{"formula": "Zr8Fe3Ni", "sg": "P422", "xc": "r2SCAN", "mean atomic volume [A^3/atom]": 19}
{"formula": "Zr6MoRu5", "sg": "Cmmm", "xc": "r2SCAN", "real relative permittivity (n² − k²) at 633 nm": 8.1, "imaginary part of the relative permittivity at 633 nm": 27}
{"formula": "GaIrO4", "sg": "I4_1md", "xc": "r2SCAN", "net magnetic moment μ [μB per atom]": 0.0}
{"formula": "4H-SiC", "sg": "P63mc", "case": "C on Si's site next to interstitial O", "xc": "HSE06", "remark": "C_Si–O_i(+1) can rearrange into a lower defect; C_Si–O_i can rearrange into a lower defect", "spin magnetic moment in the +1 charge state [Bohr magnetons]": 1}
{"formula": "BaRuO4F", "sg": "P-1", "case": "(021) slab, outermost layer O, subsurface O, O, O and BaRuF", "xc": "r2SCAN", "mean in-plane tensile surface stress [N/m]": -0.1}
{"formula": "Nb4Ni5Sn5", "sg": "I-4", "xc": "HSE06", "computed E_g (direct) [eV]": 0.92, "computed E_gap with SO coupling [eV]": 0.68, "computed minimum direct band gap with spin-orbit coupling [eV]": 0.84}
{"formula": "CaO", "sg": "P6_3/mmc", "case": "(0001) biaxial strain, ε = +1.5%", "xc": "PBEsol", "lowest ω_opt(Γ) (< 0 if imaginary) [1/cm]": 172.9, "mean electronic dielectric constant ε_∞": 3.925, "orientationally averaged refractive index in the long-wavelength limit": 1.981, "birefringence (n_e − n_o)": 0.032, "experiment": "unstrained CaO (Fm-3m): electronic permittivity = 3.4 (square of refractive index); unstrained CaO (lime, cubic, Fm-3m): refractive index = 1.837 (at 589 nm)"}
{"formula": "MnSeO4·H2O", "sg": "C2/c", "xc": "r2SCAN+U", "principal component of the electric field gradient at the manganese site [×10²¹ V/m²]": 3.77, "EFG asymmetry parameter η at the Mn site": 0.26, "Mn quadrupolar coupling constant C_Q (absolute value) [MHz]": 30.1, "highest ν_NQR(Mn) [MHz]": 8.91, "principal component of the electric field gradient at the hydrogen site [×10²¹ V/m²]": 3.17, "EFG asymmetry parameter η at the H site": 0.09}
{"formula": "RbTbIn2I6", "sg": "R3", "xc": "r2SCAN+rVV10", "mean atomic volume [A^3/atom]": 46}
{"formula": "Cs3AsS4", "sg": "Pnma", "case": "N(S) defect, direct coordinates 0.21 0.25 0.75, Wyckoff symbol 4c", "xc": "r2SCAN+rVV10 with HSE06 band edges", "zero-phonon transition energy for hole capture by the q = -1 defect [eV]": 2.06, "lattice relaxation energy for hole capture by the -1 charge state [eV]": 0.96, "luminescence band maximum for radiative capture of a hole by the defect with charge -1 [eV]": 1.10, "emission FWHM at 300 K for hole capture in charge state -1 [eV]": 0.56}
{"formula": "Ca3P2", "sg": "C2/m", "xc": "r2SCAN+rVV10", "G [GPa]": 24, "modulus of elasticity in tension [GPa]": 60}
{"formula": "Hf2ON2", "sg": "P1", "xc": "r2SCAN+rVV10", "G [GPa]": 109, "modulus of elasticity in tension [GPa]": 282}
{"formula": "TiPoO4", "sg": "Pc", "xc": "r2SCANh", "net magnetic moment μ [μB per atom]": 0.0}
{"formula": "VPtSi", "sg": "P6_3/mmc", "xc": "r2SCAN + spin-orbit coupling", "MAE/V [MJ/m³]": 6.58, "MCA energy [meV per magnetic atom]": 1.7}
{"formula": "Lu3Cu2AgO6", "sg": "C2/m", "xc": "r2SCAN+rVV10", "formation energy per atom [eV atom⁻¹]": -2.6}
{"formula": "Ba3SnP3", "sg": "P2_1/c", "xc": "r2SCAN+rVV10", "bulk modulus divided by modulus of rigidity": 1.85, "compressional wave velocity [km/s]": 3.92, "transverse sound velocity [km/s]": 2.20, "average speed of sound [km/s]": 2.45, "θ_Debye [K]": 231, "minimum phonon thermal conductivity [W m-1 K-1]": 0.46}
{"formula": "Y3VO5(OH)3", "sg": "P2_1/m", "xc": "r2SCAN+U", "average Bader volume per Y atom [Å^3]": 12.3, "average Bader volume per V atom [Å^3]": 7.6, "average Bader volume per O atom [Å^3]": 14.0, "average Bader volume per H atom [Å^3]": 2.1}
{"formula": "Tl2CdSnBr6", "sg": "R3", "xc": "HSE06", "computed band gap E_g [eV]": 2.4}
{"formula": "Pd2BiPo", "sg": "P-6m2", "xc": "r2SCAN", "net magnetic moment μ [μB per atom]": 0.0}
{"formula": "Cs2CaTe2", "sg": "Ibam", "xc": "r2SCAN+rVV10", "ΔE_hull [meV per atom]": 46, "cohesion energy [eV atom⁻¹]": 3.24, "volumetric mass density [g/cm^3]": 3.80, "DFT+SOC formation energy [eV atom⁻¹]": -1.479}
{"formula": "HfGaF5", "sg": "C2/c", "case": "Ta(Hf) defect, 1-in-4 replacement", "xc": "PBEsol", "a-axis length [Å]": 9.534, "unit-cell parameter b [Å]": 7.481, "cell length c [Å]": 8.005, "mean dopant–neighbour distance over the 6 closest atoms [Å]": 1.989, "relative change in volume per atom [%]": -2.097}
{"formula": "CuCoOS", "sg": "P2_1/m", "xc": "r2SCAN", "remark": "has imaginary modes", "minimum phonon frequency (negative if imaginary) [1/cm]": -87, "ω_max [1/cm]": 686}
{"formula": "Ba4Zr3TiO12", "sg": "I4mm", "case": "(110) slab, outermost layer a half-occupied layer of O, subsurface Ba2ZrTiO2, from the bulk band edges", "xc": "HSE06", "surface ionisation energy [eV]": 6.7}
{"formula": "Hf5B6", "sg": "Cmmm", "xc": "r2SCAN", "real relative permittivity (n² − k²) at 633 nm": 4.0, "imaginary part of the relative permittivity at 633 nm": 14}
{"formula": "ScAl2N3", "sg": "I-4m2", "xc": "PBEsol", "mean atomic volume [A^3/atom]": 12}
{"formula": "Ga3Al6Sb5As4", "sg": "C2", "xc": "HSE06", "computed E_g (direct) [eV]": 1.90}
{"formula": "tungstenite (WS2)", "sg": "P6_3/mmc", "case": "Re(W)–Va(S) complex", "xc": "HSE06", "donor level (0/+) above E_v [eV]": 0.13, "donor level (0/+) below E_c [eV]": 1.38, "acceptor level (-/0) above E_v [eV]": 0.92, "acceptor level (-/0) below E_c [eV]": 0.59}
{"formula": "LaGaGe2O7", "sg": "P2_1/c", "xc": "HSE06", "computed E_g (direct) [eV]": 5.13, "computed E_gap with SO coupling [eV]": 4.95}
{"formula": "CsBiCo2Br8", "sg": "R-3", "xc": "r2SCAN+U+rVV10", "average spin moment per Co atom including induced moments [Bohr magnetons]": 3}
{"formula": "MnP2O6", "sg": "C2/c", "case": "calculated at 300 K", "xc": "r2SCAN+U", "median speed of heat-carrying phonons along the highest-κ direction [km/s]": 2.8, "median heat-carrier lifetime in the most thermally conductive direction [ps]": 1.4}
{"formula": "Na3Fe(CO3)(PO4)", "sg": "P21/m", "xc": "r2SCAN+U", "m_e* [m_e]": 1.60}
{"formula": "La2Cu4GaAl3", "sg": "P-4m2", "xc": "r2SCAN", "G [GPa]": 28.5, "modulus of elasticity in tension [GPa]": 77.2, "Poisson ratio (ν)": 0.36, "volumetric mass density [g/cm^3]": 6.09, "inverse volume compressibility [GPa]": 89.3}